Within PET-OMAD-S (machine-learned potential), ScWV<sub>4</sub> [F-43m] is found to have a longitudinal sound velocity v<sub>l</sub> (polycrystalline) of 5.014 km s⁻¹, a polycrystalline transverse sound velocity of 1.946 km s⁻¹ and a θ<sub>D</sub>^el of 269.2 K.

TiFeNiAl [F-43m] was studied in PET-OMat-S (machine-learned potential), where its longitudinal sound velocity v<sub>l</sub> (polycrystalline) equals 6.241 km s⁻¹, its polycrystalline transverse sound velocity equals 3.044 km s⁻¹ and its θ<sub>D</sub>^el equals 438.4 K.